Computed values

formula, space group, system, method, remark, substitution energy [eV]
K4Cu2SbBi, Amm2, "Hg substituting for Cu, 1 in 8", GGA-PBEsol, doubtful, -0.16
Nb2Mo2C3, C2/m, "Hf substituting for Nb, 1 in 8", PET-MAD-S 1.6 (machine-learned potential), -, -0.82
stannite Cu2ZnGeS4, "I-42m, no. 121", "lead substituting for germanium (Pb_Ge), 1 in every 4 substituted", LDA, doubtful: it includes the strain energy of another functional's geometry, 1.07
MgTe, R-3m, "Bi substituting for Mg, 1 in 14", PET-OMat-S+D3(BJ) (machine-learned potential), -, 2.56
AsSBr, P21/m, "Ge substituting for As, 1 in 8", r2SCAN+D3(BJ)-ATM, "doubtful: a missing or small moment may come from starting with too little spin, or none", 0.08
NaTlCdTe2, C2/m, "In substituting for Cd, 1 in 6", vdW-DF, doubtful: it includes the strain energy of another functional's geometry, 0.58
Ga3Al5P8, "Amm2, no. 38", "zinc substituting for gallium (Zn_Ga) (site 2 of 2), 1 in every 6 substituted", r2SCAN+D3(BJ)-ATM+SOC, -, 1.25
In2Bi2Te5, "P-3m1, no. 164", "zinc substituting for indium (Zn_In), 1 in every 8 substituted", r2SCAN+D3(BJ), -, 0.11
HfZr2SnSe8, "P-3m1, no. 164", "niobium substituting for hafnium (Nb_Hf), 1 in every 4 substituted", HSE06+D3(BJ), doubtful: it includes the strain energy of another functional's geometry, 2.46
BaSe2S, "P-42_1m, no. 113", "calcium substituting for barium (Ca_Ba), 1 in every 8 substituted", PET-MAD-S 1.6 (machine-learned potential), -, 0.96
Sr2Ca6Ir, Fm-3m, "Pd substituting for Ir, 1 in 4", HSE06, -, -0.55
IrCo2Ni, "P4/mmm, no. 123", "aluminum substituting for cobalt (Al_Co), 1 in every 16 substituted", r2SCAN+rVV10, doubtful: it includes the strain energy of another functional's geometry, -1.36
Tl2TiFCl4, "P4/mmm, no. 123", "bromine substituting for chlorine (Br_Cl), 1 in every 16 substituted", HSE06, -, 0.36
Sc2WBiO8, "Cmmm, no. 65", "sulfur substituting for oxygen (S_O) (next to 2 Sc and 1 W), 1 in every 16 substituted", mBEEF, doubtful: it includes the strain energy of another functional's geometry, 4.23
Pd2Cu, "I4/mmm, no. 139", "iron substituting for copper (Fe_Cu), 1 in every 9 substituted", r²SCAN, doubtful, -0.51
delta′-NbN, -, "zinc substituting for niobium (Zn_Nb), 1 in every 18 substituted", GGA-PBEsol, -, 3.41
Pd4Cu3As, "I4/mmm, no. 139", "gallium substituting for arsenic (Ga_As), 1 in every 4 substituted", GGA-PBEsol, -, -1.22
CdZn3Se4, "Cm, no. 8", "aluminum substituting for zinc (Al_Zn) (site 1 of 3), 1 in every 12 substituted", GGA-PBEsol, -, 0.79
MgCd7S4Se4, "P1, no. 1", "indium substituting for cadmium (In_Cd) (site 2 of 7), 1 in every 14 substituted", PET-OMAD-S (machine-learned potential), -, 0.45
La2Zn6Ge3, P-62m, "In substituting for Zn (7-fold site), 1 in 18", AM05, doubtful: it includes the strain energy of another functional's geometry, 0.53
Ba3Ta2O7, "I4/mmm, no. 139", "niobium substituting for tantalum (Nb_Ta), 1 in every 4 substituted", MACE-MPA-0 (machine-learned potential), -, 0.37
NbMo3S3Se5, "Cm, no. 8", "bromine substituting for selenium (Br_Se) (site 3 of 5), 1 in every 10 substituted", rVV10, -, 0.35
L12 PtNi3, "Pm-3m, no. 221", "silicon substituting for nickel (Si_Ni), 1 in every 24 substituted", r²SCAN, doubtful, -1.26
Zr5Pb3Se, P63/mcm, "Te substituting for Se, 1 in 4", r²SCAN, -, 1.74